Computed values

| crystal | space group | case | functional | remark | result |
|---|---|---|---|---|---|
| Y4ZnIn | P4/mmm | - | r2SCAN meta-GGA | - | avg. Bader vol. (Y) 23.2 Å3; avg. Bader vol. (Zn) 31.2 Å3; avg. Bader vol. (In) 37.4 Å3 |
| Mg$_{2}$Pd$_{3}$Ag | P$\bar{3}$m1 | - | r2SCAN meta-GGA | - | reflectivity (450 nm) 55 %; reflectivity (550 nm) 59 %; reflectivity (633 nm) 61 %; reflectivity (650 nm) 62 % |
| Rb2CuCl4 | Cmce | - | r2SCAN+U+rVV10 | - | magnetic Curie temperature 20 K; mean-field transition temperature T$_{MF}$ 48 K; paramagnetic Curie–Weiss temperature 48 K; spin-wave bandwidth 49 meV |
| Cd$_{3}$Al$_{3}$Sb$_{3}$SO$_{2}$ | Cm | - | HSE06 hybrid DFT | - | enthalpy of formation -0.70 eV per atom |
| Ti6Co16Si7 | Fm-3m | - | r2SCAN meta-GGA | - | rms vibrational amplitude of titanium along a single axis at T = 298 K 0.072 angstrom; rms vibrational amplitude of cobalt along a single axis at T = 298 K 0.059 angstrom; rms vibrational amplitude of silicon along a single axis at T = 298 K 0.063 angstrom |
| TlCaPS4 | P21/m | - | r2SCAN+rVV10 | - | principal component of the electric field gradient at the thallium site 6.26 ×10²¹ V/m²; asymmetry parameter η of the Tl EFG tensor 0.43; principal component of the electric field gradient at the calcium site 1.70 ×10²¹ V/m²; asymmetry parameter η of the Ca EFG tensor 0.67; magnitude of e²qQ/h at the Ca site 1.68 MHz; frequency of the uppermost Ca NQR line 0.343 MHz |
| La$_{2}$Au$_{4}$Ga$_{3}$Al | P$\bar{4}$m2 | - | r2SCAN meta-GGA | - | La 5d partial density of states at the Fermi level per eV per La atom 0.99; La 4f partial density of states at the Fermi level per eV per La atom 0.11; Au 5d partial density of states at the Fermi level per eV per Au atom 0.12; Ga 4s partial density of states at the Fermi level per eV per Ga atom 0.049; Ga 4p partial density of states at the Fermi level per eV per Ga atom 0.55; Al 3p partial density of states at the Fermi level per eV per Al atom 0.39 |
| Ga3AlAs2Sb2 | Cmm2 | - | PET-OMAD-S (machine-learned potential) | - | enthalpy of formation -0.21 eV per atom |
| K2RaU2O7 | I4/mmm | - | r2SCAN+U shifted to the HSE06 gap | - | absorption threshold for vertical transitions at α = 1 μm⁻¹ 4.95 eV; calculated absorption threshold measured from the band-gap energy 1.20 eV; absorption threshold for vertical transitions at α = 10 μm⁻¹ 5.43 eV; optical absorption coefficient for vertical transitions at a wavelength of 589 nm 0.00 per μm; ideal PCE at 0.5 μm absorber thickness (direct transitions only) 0.1 % |
| Mo$_{3}$B$_{2}$ | P4/mbm | - | r2SCAN meta-GGA | - | superconducting energy gap 1.0 meV; relative variation of the superconducting energy gap Δ 24 %; London length λ$_{L}$ 44 nm; coherence length in the superconducting state 71 nm; γ (with electron-phonon mass enhancement) 9.0 mJ/(K² mol of formula units); DOS at E$_{F}$ summed over both spin channels 0.46 per eV per atom |
| Ca3LaZn8 | P3m1 | - | r2SCAN meta-GGA | - | Ca 3d partial density of states at the Fermi level per eV per Ca atom 0.52; La 5d partial density of states at the Fermi level per eV per La atom 0.84; La 4f partial density of states at the Fermi level per eV per La atom 0.12; Zn 3d partial density of states at the Fermi level per eV per Zn atom 0.008 |
| InTi$_{3}$Se$_{6}$ | R$\bar{3}$ | - | r2SCAN+rVV10 | - | G 18.8 GPa; elastic modulus 45.7 GPa; Poisson's ratio ν 0.22; crystal density 4.77 g/cm³; hydrostatic bulk modulus 20.7 GPa; universal anisotropy index (5G_V/G$_{R}$ + K$_{V}$/K$_{R}$ − 6) 3.5 |
| C4H5IN2O | P-1 | - | rVV10 | doubtful | conduction-band effective mass 1.37 m_0 |
| Cd$_{2}$(SeO$_{4}$)(OH)$_{2}$ | C2/c | - | r2SCAN meta-GGA | - | avg. Bader vol. (Cd) 15.4 Å3; avg. Bader vol. (H) 2.2 Å3; avg. Bader vol. (Se) 8.3 Å3; avg. Bader vol. (O) 15.6 Å3 |
| BaCu$_{2}$O$_{4}$ | I4$_{1}$/a | free holes | r2SCAN + SOC | The undoped crystal's own electrons and holes change the coefficient by 10 μV/K or more up to 10¹⁸ per cm³ at 600 K and up to 10²⁰ at 900 K, and the second set's often at heavier doping and lower temperature too. Those values hang on the gap, and on giving electrons and holes the same relaxation time. r2SCAN usually makes a gap too narrow. HSE06 gives these bands a gap of 2.22 eV; The holes are so heavy that they may hop rather than move in bands, which the calculation assumes | maximum S²σ/τ at 300 K 21 ×10¹⁰ W/(m K² s); maximum S²σ/τ at 600 K 25 ×10¹⁰ W/(m K² s); maximum S²σ/τ at 900 K 26 ×10¹⁰ W/(m K² s) |
| α-AlF$_{3}$ | - | aluminum-site beryllium ($\mathrm{Be_{Al}}$) | HSE06 hybrid DFT | further charges may be stable | ZPL of the conduction-band-to-defect transition (initial charge state 0) 8.67 eV; E$_{rel}$ (e⁻ capture at q = 0) 2.88 eV; ⟨ħω⟩ (e⁻ capture, initial q = 0) 69 meV; HR factor S, lower limit (e⁻ capture, charge state 0) 41.5; classical nonradiative multiphonon (NMP) barrier for electron capture in charge state 0 2.91 eV; emission peak energy for radiative electron capture in charge state 0 5.79 eV |
| RbGaPH | P3m1 | - | r2SCAN meta-GGA | - | shortest Ga–H distance 1.63 angstrom; shortest Ga–P distance 2.40 angstrom; shortest Rb–H distance 2.66 angstrom |
| Sn$_{4}$CSi$_{3}$ | Amm2 | - | PET-MAD-S 1.6 (machine-learned potential) | - | average volume per atom 24.2 Å³ per atom |
| InTa5S8 | C2/m | - | r2SCAN meta-GGA | - | enthalpy of formation -1.06 eV per atom |
| Co$_{6}$Ni$_{9}$Ga | R$\bar{3}$m | (40$\bar{4}$1) surface plane | r2SCAN meta-GGA | - | surface energy γ 2.05 J/m² |
| orthorhombic ZnGeN$_{2}$ | Pna2$_{1}$ | vacant zinc site ($\mathrm{Va_{Zn}}$) | HSE06 hybrid DFT | - | (−1/−2) defect level above the top of the valence band 1.39 eV; (−1/−2) defect level below the bottom of the conduction band 1.86 eV |
| Ba$_{3}$GaS$_{4}$Br | Pnma | (010) surface plane, Ba-terminated, with S beneath | r2SCAN+rVV10 | - | offset of the empty surface band minimum below the bulk CBM 0.20 eV; scalar surface stress ½ Tr f (positive if tensile) 0.5 N/m |
| FeAlF5 | Immm | - | r2SCAN+U and HSE06 | - | ε$_{∞}$ 2.06; ionic contribution to the dielectric constant 4.13; n 1.44; birefringence Δn 0.007; reflectivity below the band gap 0.032; α$_{el}$ 5.17 Å³ per formula unit |
| alpha-AuSe | - | - | r2SCAN+rVV10 | - | elastic tensor component C$_{11}$ 49.7 GPa; elastic tensor component C$_{12}$ 49.0 GPa; elastic tensor component C$_{13}$ 9.4 GPa; elastic tensor component C$_{22}$ 124 GPa; elastic tensor component C$_{23}$ 8.9 GPa; elastic tensor component C$_{33}$ 68.2 GPa |
| Co$_{2}$O$_{3}$ | Pbcn | - | r2SCAN+U shifted to the HSE06 gap | - | refractive index n along [100] at λ = 589 nm 2.85; refractive index at 589 nm for light polarized along b 2.86; n$_{c}$(589 nm) 2.93 |
| rock-salt TiC | - | spin-orbit: if heavy | anisotropic Eliashberg theory in r2SCAN | - | r2SCAN superconducting critical temperature from the anisotropic Eliashberg equations with any spin–orbit coupling (SOC) correction applied 0.0 K |
| Hf$_{2}$MoIn | P4/mmm | at 2 GPa | r2SCAN-L | - | electronic DOS in a window of about ±0.2 eV centered on the Fermi energy 0.538 states/eV per atom; ⟨v$_{F}$⟩ 4.253 10⁵ m/s |
| Ta$_{3}$Co$_{3}$C | Fd$\bar{3}$m | - | r2SCAN meta-GGA | - | net spin moment 0.61 μ_B/atom |
| C$_{8}$H$_{4}$CuN$_{4}$NiS$_{4}$ | P4$_{2}$/mmc | - | r2SCAN+rVV10 | - | net spin moment 0.04 μ_B/atom |
| CuC2NH2Br | P-1 | - | r2SCAN+rVV10 | - | per-atom electron population of the occupied Cu(3d) states 9.8; mean energy of the filled copper 3d states measured from the valence band edge -1.22 eV; per-atom electron population of the occupied C(2p) states 2.4; mean energy of the filled carbon 2p states measured from the valence band edge -6.61 eV; per-atom electron population of the occupied N(2p) states 3.2; mean energy of the filled nitrogen 2p states measured from the valence band edge -6.17 eV |
| CdAlSbTe | R3m | - | derived from AMSET without the carriers' screening of phonons (r2SCAN's bands fitted to HSE06's, with spin-orbit coupling), and from the phonons' Boltzmann equation (r2SCAN+rVV10) | - | figure of merit zT at 600 K and optimal hole doping, with κ$_{l}$ scaled from its 300 K value 0.212 |
| C$_{17}$H$_{14}$ClN$_{3}$O$_{4}$S | P$\bar{1}$ | - | r2SCAN+rVV10 | - | per-atom electron population of the occupied N(2p) states 3.0; mean energy of the filled nitrogen 2p states measured from the valence band edge -5.59 eV; per-atom electron population of the occupied S(3p) states 3.8; mean energy of the filled sulfur 3p states measured from the valence band edge -3.37 eV; per-atom electron population of the occupied Cl(3p) states 5.1; mean energy of the filled chlorine 3p states measured from the valence band edge -3.10 eV |